Computed values

With r2SCAN+rVV10, we obtain for Cs2Pb2SeS2 (space group C2/m) an E_form of -1.0 eV/atom. Calculations on Pr3Ni4Ge4 (space group Immm) with DFT (r2SCAN) (remark: metallic, and in good metals electrons carry most of the heat) yield an electronic contribution to the thermal conductivity at 300 K (Wiedemann–Franz law) of 13 W m-1 K-1, a B/G ratio of 2.47, a longitudinal sound velocity of 4.69 km/s, a vt of 2.41 km/s, an average sound speed v_avg of 2.70 km/s, a Debye temp. of 302 K and an amorphous limit of the lattice thermal conductivity of 0.75 W m-1 K-1. Calculations on La5Al3 (space group I4/mcm) with DFT (r2SCAN) yield a NN Al–Al separation of 2.99 Å, a NN La–La separation of 2.99 Å and a minimum lanthanum–aluminum bond distance d_min of 3.25 Å. Calculations on a (10-10)-oriented La5NiPb3 surface (space group P6_3/mcm) (Pb termination above La) with DFT (r2SCAN) yield a Pb surface-atom displacement along the outward normal, referenced to the slab center of -0.26 Å. With r2SCAN+U, we obtain for Mn6O7F5 (space group P1) an E_form of -2.3 eV/atom. With DFT (r2SCAN), we obtain for Ti3MoAl (space group Cmcm) a λ at the reflectance dip of 450 nm and a reflectivity at the dip of 52 %. Calculations on Mo2Br8Cl (space group C2/m) with hybrid DFT (HSE06) yield a calculated bandgap of 0.4 eV. Calculations on Ce6PuO12 (space group R-3) with r2SCAN+U yield a magnetization of 0.31 T and a spin polarisation P(EF) of 100 %.